formula & space group & case & method & remark & result \\
\hline
AlPt$_3$Zn$_2$ & P$\bar{3}$m1 & - & r2SCAN & - & width of the energy range where the principal components of Re ε differ in sign 0.00 eV; interband ε$_2$ averaged over 800–2500 nm 10 \\
Ag$_2$Al$_4$Ga$_5$ & C2/m & - & r2SCAN & - & resistivity × MFP, worst axis 13.8 ×10⁻¹⁶ Ω m² \\
Ni$_3$Sr$_3$Zn & Cmcm & - & r2SCAN & - & ε$_2$ at 3 eV excluding the intraband (Drude) term 10; ε$_2$ at 5 eV excluding the intraband (Drude) term 2.4 \\
CsGaS2-mC16 & C2/c & - & derived from AMSET without the carriers' screening of phonons (r²SCAN's bands fitted to HSE06's, with spin-orbit coupling), and from the phonons' Boltzmann equation (r²SCAN) & - & figure of merit zT at 600 K and optimal electron doping, with κ$_l$ scaled from its 300 K value 0.237 \\
hexagonal Ti(10$\bar{1}$1)/tetragonal MgSiAs$_2$(100) & - & - & r²SCAN+rVV10 & this method failed a lab check: work of separation & work of separation W$_{sep}$ 3.27 J/m² \\
GaI$_5$K$_2$ & I4mm & - & r²SCAN+rVV10 & - & heat of formation -1.03 eV atom⁻¹ \\
Ge$_{47}$Sb$_9$Te$_{15}$Se$_{29}$ glass (at.%) & - & - & r²SCAN+rVV10 & a learned potential made the glass & phonon heat capacity C$_v$(500 K) in the harmonic approximation 0.282 J/(g K); phonon heat capacity C$_v$(600 K) in the harmonic approximation 0.283 J/(g K) \\
Bi$_2$O$_6$ZnZr & R3 & $\mathrm{Zn_{Zr}}$ center, Δμ at the growth limit of lowest defect ΔH$_f$ & r²SCAN with HSE06 band edges & further charges may be stable & E$_f$(q = +2, E$_F$ = E$_{VBM}$) -0.43 eV; E$_f$(q = -2, E$_F$ = E$_{VBM}$) 3.76 eV \\